Calculated properties

When F on N's site next to Li on Ga's site in wurtzite GaN (P63mc) is calculated with HSE06, the binding energy (positive if they attract) (F_N(+2) + Li_Ga(-1) → F_N–Li_Ga(+1)) is 2.02 eV and the binding energy (positive if they attract) (F_N(+2) + Li_Ga(-2) → F_N–Li_Ga(0)) is 2.88 eV.
When C on Al's site next to Ga on Al's site in α-Al2O3 (R-3c) is calculated with PBE0 (remark: C_Al–Ga_Al(-5) can rearrange into a lower defect; C_Al–Ga_Al(-5) has rearranged away from the named sites; the host may rearrange around C_Al–Ga_Al(-5); some electrons of C_Al–Ga_Al(-5) may be the host's own; C_Al–Ga_Al(-5) may not be converged; the host may rearrange around C_Al(-3); some electrons of Ga_Al(-2) may be the host's own), the binding energy (positive if they attract) (C_Al(-3) + Ga_Al(-2) → C_Al–Ga_Al(-5)) is 1.58 eV.
When the F–O complex (F$_{\mathrm{i}}$–O$_{\mathrm{F}}$) in cubic calcium fluoride (CaF$_{2}$) (Fm$\bar{3}$m) is calculated with PBE0 (remark: O_F–F_i(+1) has rearranged away from the named sites; the host may rearrange around O_F(+1)), the binding energy (positive if they attract) (O_F(+1) + F_i(0) → O_F–F_i(+1)) is 1.59 eV.
When the F–As complex (F$_{\mathrm{i}}$–As$_{\mathrm{Si}}$) in alpha-quartz silica is calculated with r2SCAN (remark: F_i can rearrange into a lower defect), the binding energy (positive if they attract) (As_Si(+1) + F_i(-1) → As_Si–F_i(0)) is 1.84 eV.
When the vacancy–N complex (V$_{\mathrm{Zn}}$–N$_{\mathrm{O}}$) in monoclinic IGZO (InGaZnO$_{4}$) (P2/m) (long-range-ordered alloy) is calculated with PBE0 (remark: N_O–v_Zn can rearrange into a lower defect), the binding energy (positive if they attract) (N_O(0) + v_Zn(-2) → N_O–v_Zn(-2)) is 0.14 eV.
We ran r2SCAN on the Y–Y complex (Y$_{\mathrm{La}}$–Y$_{\mathrm{La}}$) in A-type lanthanum oxide and found that its binding energy (positive if they attract) (Y_La(0) + Y_La(0) → Y_La–Y_La(0)) is 0.03 eV.
We ran HSE06 on the H–C complex (H$_{\mathrm{i}}$–C$_{\mathrm{S}}$) in 2H-molybdenum disulfide (P6$_{3}$/mmc) and found that its binding energy (positive if they attract) (Fermi level at the valence band's top) is 2.03 eV, its binding energy (positive if they attract) (Fermi level at mid-gap) is 3.38 eV, its binding energy (positive if they attract) (Fermi level at the conduction band's bottom) is 3.34 eV and its binding energy (positive if they attract) (between neutral defects) is 2.98 eV.
We ran HSE06 on N on O's site next to P on Si's site in HfSiO4 (I41/amd) (remark: N_O–P_Si(+5) may not be converged) and found that its binding energy (positive if they attract) (N_O(+4) + P_Si(+1) → N_O–P_Si(+5)) is -0.74 eV.
When As on Si's site next to interstitial Si in diamond cubic Si (Fd-3m) is calculated with r2SCAN, the binding energy (positive if they attract) (As_Si(+1) + Si_i(+2) → As_Si–Si_i(+3)) is -0.73 eV and the binding energy (positive if they attract) (As_Si(+1) + Si_i(0) → As_Si–Si_i(+1)) is 0.21 eV.
We ran r2SCAN on the Zn–Cl complex (Zn$_{\mathrm{Cu}}$–Cl$_{\mathrm{O}}$) in cubic cuprous oxide (Cu$_{2}$O) (Pn$\bar{3}$m) (remark: the host may rearrange around Cl_O(-1)) and found that its binding energy (positive if they attract) (Cl_O(-1) + Zn_Cu(+1) → Cl_O–Zn_Cu(0)) is 0.85 eV.
When the vacancy–F complex (V$_{\mathrm{O}}$–F$_{\mathrm{O}}$) in cubic yttrium oxide is calculated with PBE0, the binding energy (positive if they attract) (F_O(+1) + v_O(+2) → F_O–v_O(+3)) is -0.51 eV, the binding energy (positive if they attract) (F_O(+1) + v_O(+1) → F_O–v_O(+2)) is -0.26 eV, the binding energy (positive if they attract) (F_O(+1) + v_O(0) → F_O–v_O(+1)) is 0.06 eV, the binding energy (positive if they attract) (F_O(0) + v_O(0) → F_O–v_O(0)) is 0.13 eV and the binding energy (positive if they attract) (F_O(-1) + v_O(-1) → F_O–v_O(-2)) is -0.04 eV.
We ran PBE0 on the Ge–Ga complex (Ge$_{\mathrm{Zr}}$–Ga$_{\mathrm{Zr}}$) in m-zirconia (remark: a level of Ga_Zr–Ge_Zr may be missing) and found that its binding energy (positive if they attract) (Ga_Zr(0) + Ge_Zr(0) → Ga_Zr–Ge_Zr(0)) is 0.43 eV, its binding energy (positive if they attract) (Ga_Zr(-1) + Ge_Zr(0) → Ga_Zr–Ge_Zr(-1)) is 0.34 eV and its binding energy (positive if they attract) (Ga_Zr(-1) + Ge_Zr(-2) → Ga_Zr–Ge_Zr(-3)) is -0.01 eV.